DFT results

- IrAuZn2 (I4/mmm): r2SCAN meta-GGA per-atom electron population of the occupied Ir(5d) states 8.6, normalized first moment of the occupied Ir 5d projected density of states about EF -2.29 eV, per-atom electron population of the occupied Au(5d) states 9.7, normalized first moment of the occupied Au 5d projected density of states about EF -5.38 eV, per-atom electron population of the occupied Zn(3d) states 10, normalized first moment of the occupied Zn 3d projected density of states about EF -7.48 eV